First-principles data

PET-OMAD-S (machine-learned potential) run on Ge2SbAuTe5 (P3m1, No. 156) finished: volume of the unit cell = 238.4 Å³, number of formula units Z = 1, volume per atom = 26.49 Å³
r2SCAN run on Nd3WO6(BO3) (P63, No. 173) finished: volume of the unit cell = 363.4 Å³, number of atoms in the cell = 28
PBEsol run on HfZr5Au2Ag (Fmm2) finished: volume of the unit cell (36 atoms) = 733.9 Å³, volume per atom = 20.39 Å³
MACE-MPA-0+D3(BJ) (machine-learned potential) run on InGaSe2 (Pmn21, No. 31) finished: volume of the unit cell = 436.6 Å³, number of formula units Z = 4